Calculated properties

With r²SCAN, we obtain for NiPd2Cu in Fm-3m a reflectance at a wavelength of 450 nm of 62 %, a reflectance at a wavelength of 550 nm of 67 %, a reflectance at a wavelength of 633 nm of 70 % and a reflectance at a wavelength of 650 nm of 70 %.